SrAg2V4O12 (P4/nbm), at 300 K by r2SCAN => frequency ω at which the normalized cumulative κ$_L$ reaches 50% 46 cm-1, frequency ω at which the normalized cumulative κ$_L$ reaches 90% 240 cm-1